First-principles data

Task: estimate the r2SCAN+SOC result for hole carriers in beta-GaAlO3.
Answer: S at carrier concentration 1e+18 cm⁻³ and T = 600 K 798 μV/K, S at carrier concentration 1e+19 cm⁻³ and T = 600 K 600 μV/K, S at carrier concentration 1e+20 cm⁻³ and T = 600 K 402 μV/K and S at carrier concentration 1e+21 cm⁻³ and T = 600 K 210 μV/K

Task: estimate the r2SCAN+SOC result for holes in cubic antiperovskite Ca3GeO (space group Pm-3m) (remark: The undoped crystal's own electrons and holes change the coefficient by 10 μV/K or more up to 10¹⁹ per cm³ at 600 K and up to 10¹⁹ at 900 K, and the second set's often at heavier doping and lower temperature too. Those values hang on the gap, and on giving electrons and holes the same relaxation time. r2SCAN usually makes a gap too narrow. HSE06 gives these bands a gap of 0.44 eV).
Answer: S at carrier concentration 1e+18 cm⁻³ and T = 600 K 93 μV/K, S at carrier concentration 1e+19 cm⁻³ and T = 600 K 219 μV/K and S at carrier concentration 1e+20 cm⁻³ and T = 600 K 110 μV/K